{"compound": "SrGeS2", "space_group": "C2/m", "method": "r2SCAN+rVV10 shifted to the HSE06 gap", "refractive index nb at 589 nm": 0.79, "refractive index at 589 nm nearly normal to the ab plane": 2.36, "589 nm refractive index along an indicatrix axis inclined at 3° to a": 2.50}
{"compound": "Ca3H5Cl", "space_group": "Cmcm", "method": "r2SCAN shifted to the HSE06 gap", "a-axis refractive index at 589 nm": 2.01, "refractive index nb at 589 nm": 1.99, "RI at 589 nm (along c)": 2.02}
{"compound": "Cu2GeF8", "space_group": "C2/m", "method": "r2SCAN+rVV10 shifted to the HSE06 gap", "refractive index nb at 589 nm": 1.46, "n(589 nm) at 33° from c": 1.52, "589 nm refractive index along an indicatrix axis inclined at 20° to a": 1.55}
{"compound": "Hf3GeO8", "space_group": "I-42m", "method": "r2SCAN shifted to the HSE06 gap", "n⊥c (λ = 589 nm)": 2.10, "RI at 589 nm (along c)": 2.03}
{"compound": "C14H14N4O7", "space_group": "P21", "method": "r2SCAN+rVV10 shifted to the HSE06 gap", "a-axis refractive index at 589 nm": 1.56, "RI at 589 nm (along c)": 1.96, "refractive index nb at 589 nm": 2.22}
{"compound": "CaAgBiSe3", "space_group": "P21/m", "method": "r2SCAN shifted to the HSE06 gap with spin–orbit coupling", "589 nm refractive index along an indicatrix axis inclined at 27° to a": 3.90, "refractive index nb at 589 nm": 3.99, "n(589 nm) at 15° from c": 4.38}
{"compound": "Cs2V2O6·H2O", "space_group": "Pbcm", "method": "r2SCAN shifted to the HSE06 gap", "a-axis refractive index at 589 nm": 1.81, "refractive index nb at 589 nm": 1.76, "RI at 589 nm (along c)": 1.75}
{"compound": "ZnAlON", "space_group": "Pmc21", "method": "r2SCAN shifted to the HSE06 gap", "a-axis refractive index at 589 nm": 1.97, "refractive index nb at 589 nm": 2.02, "RI at 589 nm (along c)": 2.04}